Calculated properties

## monoclinic Tl<sub>2</sub>RbGeS<sub>3</sub> (C2/m, no. 12)
r²SCAN+rVV10 results
mean atoms-in-molecules (AIM) basin volume for Rb: 26.8 Å³
mean atoms-in-molecules (AIM) basin volume for Tl: 32.6 Å³
mean atoms-in-molecules (AIM) basin volume for Ge: 14.1 Å³
mean atoms-in-molecules (AIM) basin volume for S: 31.6 Å³

## orthorhombic molybdenum palladium germanide MoPd<sub>2</sub>Ge<sub>3</sub> (Pmc2<sub>1</sub>, no. 26)
DFT (r2SCAN) results
mean atoms-in-molecules (AIM) basin volume for Mo: 15.1 Å³
mean atoms-in-molecules (AIM) basin volume for Pd: 17.0 Å³
mean atoms-in-molecules (AIM) basin volume for Ge: 15.2 Å³

## orthorhombic CaYAg<sub>10</sub> intermetallic (Pmmm, no. 47)
DFT (r2SCAN) results
mean atoms-in-molecules (AIM) basin volume for Ca: 15.7 Å³
mean atoms-in-molecules (AIM) basin volume for Y: 18.4 Å³
mean atoms-in-molecules (AIM) basin volume for Ag: 21.2 Å³

## monoclinic yttrium nickel germanide Y<sub>3</sub>Ni<sub>7</sub>Ge<sub>4</sub> (C2/m, no. 12)
DFT (r2SCAN) results
mean atoms-in-molecules (AIM) basin volume for Y: 14.1 Å³
mean atoms-in-molecules (AIM) basin volume for Ni: 14.2 Å³
mean atoms-in-molecules (AIM) basin volume for Ge: 17.6 Å³